Simulation summary

## rock-salt OSr, -0.5% uniaxial strain along [110]
HSE06+BSE results
electron–hole binding energy of the lowest direct excitonic state: 0.431 eV
EX (lowest bright state): 4.436 eV
index of refraction at 589 nm (excitons included): 2.070
experimental value: unstrained OSr (rock-salt, Fm-3m): refractive index = 1.88 (at 535 nm)

## Ba2CaTe3 (P-3m1)
r²SCAN+rVV10 results
bulk elastic modulus: 35 GPa

## amorphous Co33.3Zr66.7
r2SCAN results
remark: a learned potential made the glass
mass per unit volume: 7.16 g/cc

## Ca2F6Mg (P-31m)
GLLB-SC results
remark: doubtful: the differences between the cells may be largely numerical noise or rounding
calculated direct band gap: 12.57 eV

## Al2NiTi (Cmcm), on the lattice of ScNiAl2
r2SCAN results
electronic density of states near the Fermi level (within about 0.2 eV): 0.653 states/eV per atom

## KNaTl2I4 (P2/m)
MACE-MPA-0 (machine-learned potential) results
average volume per atom: 43.0 Å^3/atom

## Cd3GeN (Pm-3m), on the lattice of Mg3GeN
PBEsol results
calculated band gap: 0.00 eV

## O4ScY (Cm)
r2SCAN results
highest linear electro-optical (Pockels) coefficient: 3.07 pm/V
largest EO figure of merit n³r: 24.5 pm/V
maximum electro-optic figure of merit n³r/ε (ε along the field): 1.92 pm/V